First-principles data

BaOsO4Br [C2/m] by r2SCAN+rVV10 → electrons per atom (filled shells, Br 4p) 5.7, band centre from the valence band top (filled shells, Br 4p) -1.69 eV
monoclinic C11H15N3O5 [No. 4] by r2SCAN+rVV10 → electrons per atom (filled shells, C 2p) 2.7, band centre from the valence band top (filled shells, C 2p) -4.73 eV, electrons per atom (filled shells, H 1s) 0.7, band centre from the valence band top (filled shells, H 1s) -4.69 eV, electrons per atom (filled shells, O 2p) 4.5, band centre from the valence band top (filled shells, O 2p) -3.22 eV